DFT results

* monoclinic Ac₂ErRb₃Se₆ (C2/m, No. 12): r2SCAN+rVV10 (remark: 4f levels left out) E above hull 18 meV/atom, calculated density 5.54 g/cm³
* HgCdAt4 (P-4m2): r2SCAN+rVV10 E above hull 13 meV/atom, calculated density 7.37 g/cm³, ΔHf (incl. SOC) -0.282 eV/atom
* orthorhombic Cr₂BiYO₈ (F222, No. 22): r2SCAN+U E above hull 48 meV/atom, calculated density 5.37 g/cm³, ΔHf (incl. SOC) -2.159 eV/atom
* NaTl4Br5 (Immm): r2SCAN+rVV10 E above hull 38 meV/atom, cohesive energy per atom 2.88 eV/atom, calculated density 6.10 g/cm³, ΔHf (incl. SOC) -1.018 eV/atom
* cubic NpInK₂O₆ (Fm3̄m, No. 225): r2SCAN meta-GGA E above hull 36 meV/atom, cohesive energy per atom 4.88 eV/atom, calculated density 6.01 g/cm³, ΔHf (incl. SOC) -2.373 eV/atom
* Li3CuS2 (Ibam): r2SCAN meta-GGA E above hull 7 meV/atom, cohesive energy per atom 3.60 eV/atom, calculated density 2.57 g/cm³
* monoclinic MnZnLi₄O₆ (C2, No. 5): r2SCAN+U E above hull 96 meV/atom, calculated density 3.97 g/cm³
* tetragonal GeSiS₄ (I4̄, No. 82): r2SCAN meta-GGA E above hull 9 meV/atom, cohesive energy per atom 3.97 eV/atom, calculated density 2.72 g/cm³
* monoclinic MnCaF₅ (P2₁/c, No. 14): r2SCAN+U E above hull 0.0 meV/atom, calculated density 3.16 g/cm³
* MgS (R3m): r2SCAN meta-GGA E above hull 27 meV/atom, cohesive energy per atom 3.98 eV/atom, calculated density 2.06 g/cm³; vs measured: MgS (Fm-3m): cohesive energy 185 kcal/mol (six-coordinate structure), density 2.68 g/cm³ (pycnometry)
* BaAg2CuV2O8 (P-1): r2SCAN+U E above hull 11 meV/atom, calculated density 5.62 g/cm³
* triclinic C₆H₁₀N₈O₅ (P1̄, No. 2): r2SCAN+rVV10 E above hull 115 meV/atom, cohesive energy per atom 4.70 eV/atom, calculated density 1.84 g/cm³
* orthorhombic Cu₂LiF₅ (Cmcm, No. 63): r2SCAN+U E above hull 46 meV/atom, calculated density 3.98 g/cm³
* rhombohedral GaYTl₂Cl₆ (R3̄, No. 148): r2SCAN+rVV10 E above hull 90 meV/atom, cohesive energy per atom 3.71 eV/atom, calculated density 4.35 g/cm³, ΔHf (incl. SOC) -1.675 eV/atom
* C12H10Cl2N2S2 (P21/c): r2SCAN+rVV10 E above hull 361 meV/atom, cohesive energy per atom 4.76 eV/atom, calculated density 1.56 g/cm³
* NaYIn2Br6 (R3): r2SCAN+rVV10 E above hull 32 meV/atom, cohesive energy per atom 3.46 eV/atom, calculated density 4.11 g/cm³
* tetragonal AlSr₂O₃Cl (P4/nmm, No. 129): r2SCAN meta-GGA E above hull 31 meV/atom, cohesive energy per atom 5.57 eV/atom, calculated density 4.47 g/cm³
* Cs4CaPb3F12 (Im-3m): r2SCAN meta-GGA E above hull 16 meV/atom, cohesive energy per atom 4.14 eV/atom, calculated density 5.48 g/cm³, ΔHf (incl. SOC) -2.896 eV/atom
* Lu2TiO5 (C2/c): r2SCAN meta-GGA E above hull 65 meV/atom, cohesive energy per atom 7.08 eV/atom, calculated density 7.91 g/cm³
* tetragonal TaK₃O₄ (I4̄2m, No. 121): r2SCAN meta-GGA E above hull 49 meV/atom, cohesive energy per atom 5.14 eV/atom, calculated density 3.47 g/cm³, ΔHf (incl. SOC) -2.410 eV/atom
* rhombohedral ZrULi₂O₆ (R3, No. 146): r2SCAN meta-GGA E above hull 48 meV/atom, cohesive energy per atom 6.25 eV/atom, calculated density 6.18 g/cm³, ΔHf (incl. SOC) -3.146 eV/atom
* triclinic C₂₀H₃₀MnN₁₆O₄S₂ (P1̄, No. 2): r2SCAN+rVV10 E above hull 286 meV/atom, cohesive energy per atom 4.51 eV/atom, calculated density 1.54 g/cm³
* C26H37ClO6SSi (P1): r2SCAN+rVV10 E above hull 223 meV/atom, cohesive energy per atom 4.58 eV/atom, calculated density 1.37 g/cm³
* orthorhombic Na₂CsTeCl (Cmcm, No. 63): r2SCAN+rVV10 E above hull 13 meV/atom, cohesive energy per atom 2.96 eV/atom, calculated density 3.39 g/cm³, ΔHf (incl. SOC) -1.587 eV/atom